Computed values

Within r2SCAN, Rb2Hg3ZnF12 (R-3m) is found to have a mean Bader charge (Rb) of 0.94 e, a mean Bader charge (Hg) of 1.49 e, a mean Bader charge (Zn) of 1.62 e and a mean Bader charge (F) of -0.67 e. Within r2SCAN+U, rhombohedral Ba$_2$F$_9$FrNi$_2$ (R3m) is found to have a mean Bader charge (Fr) of 0.94 e, a mean Bader charge (Ba) of 1.74 e, a mean Bader charge (Ni) of 1.47 e and a mean Bader charge (F) of -0.82 e. beta-Hf$_2$O$_9$P$_2$ was studied in r2SCAN, where its mean Bader charge (Hf) equals 2.82 e, its mean Bader charge (P) equals 3.91 e and its mean Bader charge (O) equals -1.50 e. Within r2SCAN, normal spinel Mg$_2$O$_4$Ti is found to have a mean Bader charge (Mg) of 1.75 e, a mean Bader charge (Ti) of 2.26 e and a mean Bader charge (O) of -1.44 e. orthorhombic Ag$_4$Zn (Immm) was studied in r2SCAN, where its mean Bader charge (Ag) equals -0.07 e and its mean Bader charge (Zn) equals 0.29 e. Within r2SCAN, orthorhombic AgGeSc (Pnma) is found to have a mean Bader charge (Sc) of 1.57 e, a mean Bader charge (Ag) of -0.44 e and a mean Bader charge (Ge) of -1.14 e. Within r2SCAN, rhombohedral ordered TiFe$_2$Ge$_{0.25}$Si$_{0.75}$ (R-3m) is found to have a mean Bader charge (Ti) of 1.34 e, a mean Bader charge (Fe) of -0.54 e, a mean Bader charge (Ge) of -0.38 e and a mean Bader charge (Si) of -0.21 e. Within r2SCAN, V3NiP2 (Pm) is found to have a mean Bader charge (V) of 0.97 e, a mean Bader charge (Ni) of -0.14 e and a mean Bader charge (P) of -1.38 e. ScWCr4 (F-43m) was studied in r2SCAN, where its mean Bader charge (Sc) equals 1.49 e, its mean Bader charge (W) equals -0.54 e and its mean Bader charge (Cr) equals -0.24 e. trigonal Ba$_3$O$_9$PdSn$_2$ (P-3m1) was studied in r2SCAN, where its mean Bader charge (Ba) equals 1.59 e, its mean Bader charge (Pd) equals 1.52 e, its mean Bader charge (Sn) equals 2.59 e and its mean Bader charge (O) equals -1.27 e. orthorhombic O$_4$PbSiSr (P2$_1$2$_1$2$_1$) was studied in r2SCAN, where its mean Bader charge (Sr) equals 1.65 e, its mean Bader charge (Pb) equals 1.37 e, its mean Bader charge (Si) equals 3.29 e and its mean Bader charge (O) equals -1.58 e. Within r2SCAN, orthorhombic Ag$_5$La$_6$Sn (Immm) is found to have a mean Bader charge (La) of 1.32 e, a mean Bader charge (Ag) of -1.27 e and a mean Bader charge (Sn) of -1.55 e. Within r2SCAN+rVV10, monoclinic BiBr$_3$ (C2/m) is found to have a mean Bader charge (Bi) of 1.51 e and a mean Bader charge (Br) of -0.50 e. Within r2SCAN, Mg3Sc2TaN6 (C2/m) is found to have a mean Bader charge (Mg) of 1.72 e, a mean Bader charge (Sc) of 1.89 e, a mean Bader charge (Ta) of 2.58 e and a mean Bader charge (N) of -1.92 e. Within r2SCAN, orthorhombic La$_2$Pt$_3$ (Fdd2) is found to have a mean Bader charge (La) of 1.54 e and a mean Bader charge (Pt) of -1.03 e. monoclinic MnSe$_4$Zr (P2/m) was studied in r2SCAN+rVV10, where its mean Bader charge (Mn) equals 1.15 e, its mean Bader charge (Zr) equals 2.02 e and its mean Bader charge (Se) equals -0.79 e. Within r2SCAN+rVV10, Tl₅AsBr₈ (F4̄3m, #216) is found to have a mean Bader charge (Tl) of 0.67 e, a mean Bader charge (As) of 1.02 e and a mean Bader charge (Br) of -0.55 e. Within r2SCAN+rVV10, triclinic Ga$_2$STe$_3$Zn (P1) is found to have a mean Bader charge (Zn) of 0.67 e, a mean Bader charge (Ga) of 0.84 e, a mean Bader charge (Te) of -0.48 e and a mean Bader charge (S) of -0.90 e. Within r2SCAN+rVV10, monoclinic Ag$_4$BiF$_7$ (C2/m) is found to have a mean Bader charge (Ag) of 0.75 e, a mean Bader charge (Bi) of 2.24 e and a mean Bader charge (F) of -0.75 e. rhombohedral Cs$_3$S$_8$Sm$_3$Zr (R-3m) was studied in r2SCAN+rVV10, where its mean Bader charge (Cs) equals 0.81 e, its mean Bader charge (Sm) equals 1.95 e, its mean Bader charge (Zr) equals 2.23 e and its mean Bader charge (S) equals -1.31 e. Within r2SCAN+rVV10, monoclinic Bi$_3$CaS$_6$ (P2$_1$/m) is found to have a mean Bader charge (Ca) of 1.54 e, a mean Bader charge (Bi) of 1.38 e and a mean Bader charge (S) of -0.95 e. Within r2SCAN, Eu2YbNbO6 (P21/c) is found to have a mean Bader charge (Eu) of 1.73 e, a mean Bader charge (Yb) of 1.91 e, a mean Bader charge (Nb) of 2.81 e and a mean Bader charge (O) of -1.36 e. rhombohedral Hf$_4$N$_8$Sc$_3$Ti (R-3m) was studied in r2SCAN, where its mean Bader charge (Sc) equals 1.78 e, its mean Bader charge (Hf) equals 2.15 e, its mean Bader charge (Ti) equals 1.75 e and its mean Bader charge (N) equals -1.96 e. monoclinic Al$_4$Ba$_6$O$_{15}$Y$_2$ (P2/c) was studied in r2SCAN, where its mean Bader charge (Ba) equals 1.56 e, its mean Bader charge (Y) equals 2.22 e, its mean Bader charge (Al) equals 2.54 e and its mean Bader charge (O) equals -1.60 e.